{"formula": "ScRuPtZn", "sg": "Pmmm, orthorhombic", "xc": "r2SCAN", "Im ε_inter at ħω = 0.5 eV": 30, "Im ε_inter at ħω = 0.75 eV": 31, "Im ε_inter at ħω = 1 eV": 26, "Im ε_inter at ħω = 1.25 eV": 25, "Im ε_inter at ħω = 1.5 eV": 18, "Im ε_inter at ħω = 2 eV": 24}
{"formula": "Y₄Bi₂AsSe", "sg": "P2/m, monoclinic", "xc": "r²SCAN+rVV10", "Im ε_inter at ħω = 3 eV": 12, "Im ε_inter at ħω = 5 eV": 9.1}
{"formula": "MgZr₄SnC₂", "sg": "P6̄m2, hexagonal", "xc": "r2SCAN", "Im ε_inter at ħω = 0.5 eV": 63, "Im ε_inter at ħω = 0.75 eV": 35, "Im ε_inter at ħω = 1 eV": 24, "Im ε_inter at ħω = 1.25 eV": 23, "Im ε_inter at ħω = 1.5 eV": 18, "Im ε_inter at ħω = 2 eV": 13}
{"formula": "Mg₂Ni₃P", "sg": "P6₃/mmc, hexagonal", "xc": "r2SCAN", "Im ε_inter at ħω = 0.5 eV": 85, "Im ε_inter at ħω = 0.75 eV": 51, "Im ε_inter at ħω = 1 eV": 42, "Im ε_inter at ħω = 1.25 eV": 27, "Im ε_inter at ħω = 1.5 eV": 20, "Im ε_inter at ħω = 2 eV": 13}
{"formula": "Zr₃RhSe", "sg": "Cmcm, orthorhombic", "xc": "r2SCAN", "Im ε_inter at ħω = 0.5 eV": 51, "Im ε_inter at ħω = 0.75 eV": 49, "Im ε_inter at ħω = 1 eV": 29, "Im ε_inter at ħω = 1.25 eV": 29, "Im ε_inter at ħω = 1.5 eV": 28, "Im ε_inter at ħω = 2 eV": 17}
{"formula": "Ti₃PdAl₄", "sg": "P4/mmm, tetragonal", "xc": "r2SCAN", "Im ε_inter at ħω = 3 eV": 12, "Im ε_inter at ħω = 5 eV": 10}
{"formula": "Rh₃InGa₂", "sg": "P4/mmm, tetragonal", "xc": "r2SCAN", "Im ε_inter at ħω = 0.5 eV": 19, "Im ε_inter at ħω = 0.75 eV": 22, "Im ε_inter at ħω = 1 eV": 21, "Im ε_inter at ħω = 1.25 eV": 20, "Im ε_inter at ħω = 1.5 eV": 19, "Im ε_inter at ħω = 2 eV": 15}
{"formula": "Mg₄HfPt₁₅", "sg": "P4/mmm, tetragonal", "xc": "r2SCAN", "Im ε_inter at ħω = 0.5 eV": 72, "Im ε_inter at ħω = 0.75 eV": 48, "Im ε_inter at ħω = 1 eV": 36, "Im ε_inter at ħω = 1.25 eV": 31, "Im ε_inter at ħω = 1.5 eV": 28, "Im ε_inter at ħω = 2 eV": 29}
{"formula": "Sr₂Pt₃Zn₆", "sg": "P6̄2m, hexagonal", "xc": "r2SCAN", "Im ε_inter at ħω = 3 eV": 7.9, "Im ε_inter at ħω = 5 eV": 4.2}
{"formula": "SrCaCuTe₃", "sg": "Cmcm, orthorhombic", "xc": "r²SCAN+rVV10", "Im ε_inter at ħω = 3 eV": 1.0, "Im ε_inter at ħω = 5 eV": 7.7}
{"formula": "LiHf₂Al₉", "sg": "P4/mmm, tetragonal", "xc": "r2SCAN", "Im ε_inter at ħω = 0.5 eV": 60, "Im ε_inter at ħω = 0.75 eV": 45, "Im ε_inter at ħω = 1 eV": 44, "Im ε_inter at ħω = 1.25 eV": 32, "Im ε_inter at ħω = 1.5 eV": 29, "Im ε_inter at ħω = 2 eV": 29}
{"formula": "Zr₂Pt₂Ga", "sg": "C2/c, monoclinic", "xc": "r2SCAN", "Im ε_inter at ħω = 0.5 eV": 62, "Im ε_inter at ħω = 0.75 eV": 48, "Im ε_inter at ħω = 1 eV": 44, "Im ε_inter at ħω = 1.25 eV": 34, "Im ε_inter at ħω = 1.5 eV": 30, "Im ε_inter at ħω = 2 eV": 19}
{"formula": "TbNiAl₄", "sg": "Cmcm, orthorhombic", "xc": "r2SCAN", "Im ε_inter at ħω = 3 eV": 18, "Im ε_inter at ħω = 5 eV": 8.3}
{"formula": "SrRhPtSi2", "sg": "I-4m2", "xc": "r2SCAN", "Im ε_inter at ħω = 3 eV": 10, "Im ε_inter at ħω = 5 eV": 5.1}
{"formula": "MoNi₂Ir", "sg": "Pnma, orthorhombic", "xc": "r2SCAN", "Im ε_inter at ħω = 3 eV": 30, "Im ε_inter at ħω = 5 eV": 9.2}
{"formula": "KPtF₆ (potassium hexafluoroplatinate(V))", "sg": "R3̄, rhombohedral", "xc": "r2SCAN", "Im ε_inter at ħω = 0.5 eV": 0.35, "Im ε_inter at ħω = 0.75 eV": 0.00, "Im ε_inter at ħω = 1 eV": 0.00, "Im ε_inter at ħω = 1.25 eV": 0.00, "Im ε_inter at ħω = 1.5 eV": 0.00, "Im ε_inter at ħω = 2 eV": 0.89}